Computed values

Within DFT-r2SCAN, Ni2GeSe3 (Imm2) is found to have a Curie–Weiss θ of -24 K. Within DFT-PBEsol, Zr2TiFe3 (R-3m) is found to have an elastic stiffness c13 of 112.5 GPa, an elastic stiffness c33 of 214.1 GPa, an elastic stiffness c44 of 39.43 GPa, a maximum atom-resolved spin moment of 1.343 Bohr magnetons, a νH of 0.340 and a longitudinal acoustic velocity (polycrystalline average) of 5.597 km/s. YNiCoO4 (P2_1/c) was studied in r2SCAN+U, where its average volume per atom equals 10.0 A^3/atom. Cd4Se3S (Pmn21) was studied in r2SCAN+rVV10 shifted to the HSE06 gap, where its calculated onset–gap separation (E_onset − E_gap) equals 0.04 eV, its energy at which direct absorption first reaches 10 per micrometre equals 3.15 eV, its direct absorption coefficient at 589 nm equals 4.6 per μm and its theoretical maximum power conversion efficiency of a 0.5 μm thick solar cell from direct absorption equals 26.9 %. Within r2SCAN+rVV10, C3H5N9O3 (P2_1) is found to have a bulk/shear modulus ratio of 1.87, a longitudinal acoustic velocity of 4.39 km/s, a shear sound velocity of 2.46 km/s, a Debye velocity of 2.73 km/s, a Debye temperature (ΘD) of 384 K and a κL,min of 1.2 W m⁻¹ K⁻¹. BaPdF5 (C2/c) was studied in r2SCAN and HSE06, where its maximum polar LO phonon wavenumber equals 609 cm^-1. Within DFT-r2SCAN, Ca2Pd4GaAs3 (P-4m2) is found to have a real part of the dielectric constant at a wavelength of 633 nm of -8.0 and an imaginary part of the dielectric function at 633 nm of 9.8. An interstitial hydrogen atom in BaGeTeO6 (P312) was studied in DFT-HSE06, where its (+1/-1) transition level above the valence band equals 4.03 eV and its (+1/-1) transition level below the conduction band equals 1.00 eV. Within DFT-r2SCAN, the (101) surface of TiNb4Ge3 (I4/mcm) (9.0 Å thick film) is found to have a surface energy γ of 1.92 J/m^2. Within r2SCAN+rVV10, vanadocene (C10H10V) is found to have an E_above_hull of 197 meV per atom, an E_coh per atom of 5.03 eV/atom and a volumetric mass density of 1.54 g/cm3. YBS3 (P21/c) (at 300 K) was studied in DFT-r2SCAN, where its lattice thermal conductivity κL equals 2.3 W m⁻¹ K⁻¹, its isotopically pure lattice thermal conductivity equals 2.4 W m⁻¹ K⁻¹, its κL at 100 nm grain size equals 1.7 W m⁻¹ K⁻¹, its lattice component of thermal diffusivity equals 1.3 mm²/s, its volumetric specific heat at constant volume equals 1.74 MJ/(m³ K) and its heat-capacity-weighted relative anharmonic linewidth (% of phonon frequency) equals 1.9. TiGeO4 (Cmmm) was studied in HSE06 (on a learned potential's structures, which DFT didn't relax again where its forces were small, with any size correction from that potential's own relaxations, and in HSE06's lattice), where its HSE06 hybrid-functional diffusion barrier of oxygen vacancies along the easiest route equals 1.34 eV.